Computed values

Calculations on tetragonal Ga12PtCa2 [P4/mmm] with r2SCAN meta-GGA yield a lightness (L*) of 82, a CIELAB red-green coordinate a* of -2, a CIELAB yellow-blue coordinate b* of -1 and a CIELAB chroma C* of 2.
Calculations on orthorhombic In2RhCa [Cmcm] with r2SCAN meta-GGA yield a ⟨q_Bader⟩(Ca) of 1.37 e, a ⟨q_Bader⟩(Rh) of -1.25 e and a ⟨q_Bader⟩(In) of -0.06 e.
Calculations on cubic Co3Ge7 [Im-3m] with r2SCAN meta-GGA yield an elastic shear modulus of 78 GPa and a Young modulus of 198 GPa.
With r2SCAN meta-GGA, we obtain for tetragonal InZnPd2 [P4/mmm] a ⟨q_Bader⟩(Pd) of -0.56 e, a ⟨q_Bader⟩(Zn) of 0.44 e and a ⟨q_Bader⟩(In) of 0.67 e.
Calculations on cubic GaFe3 [Pm-3n] with r2SCAN meta-GGA yield a ⟨q_Bader⟩(Fe) of 0.07 e and a ⟨q_Bader⟩(Ga) of -0.20 e.
With r2SCAN with HSE06 band edges, we obtain for O vacancy in Sr2O(CN2) [R-3m] (in the growth that favours it most) (remark: further charges may be stable) a defect formation energy with EF halfway between the VBM and CBM of 0.06 eV.
With r2SCAN meta-GGA, we obtain for rhombohedral NiSrSi2 [R-3m] an interband ε2 at 3 eV of 9.4 and an interband ε2 at 5 eV of 9.1.
Calculations on V6CN3 [R3] with r2SCAN meta-GGA yield a resistivity–mean free path product along the worst axis of 16.4 ×10⁻¹⁶ Ω m².